Simulation summary

When tetragonal strontium tungsten oxide is calculated with r²SCAN, the unit cell volume (Z = 4) is 351.8 Å³.
We ran LDA on Ba2RuTaO6 (space group Fm-3m) and found that its unit cell volume (Z = 4) is 510.8 Å³.